Simulation summary

Ta (110) in contact with MgTiO3 (0001)
functional: r²SCAN+rVV10
remark: this method failed a lab check: a work of adhesion's change between two substrates
interfacial work of separation: 1.93 J m⁻²
interfacial work of adhesion (bounded above by 2γ of the metal): 1.93 J m⁻²
contact angle: 109 °

P-3m1 Ta2C (01-11) on top of F-43m ZnS (110)
functional: r²SCAN+rVV10
remark: this method failed a lab check: work of separation
interfacial work of separation: 1.69 J m⁻²

C12H8CoN10 (C2/m)
functional: r²SCAN+rVV10
electric field gradient (EFG) Vzz at cobalt nuclei: 12.8 ×10²¹ V/m²
quadrupole asymmetry parameter for cobalt: 0.07
magnitude of the Co quadrupole coupling constant: 130 MHz
maximum cobalt nuclear quadrupole resonance (NQR) frequency: 27.8 MHz

Ca2ScAlO (P4/mmm)
functional: DFT (r2SCAN)
N(EF): 0.22 per eV per atom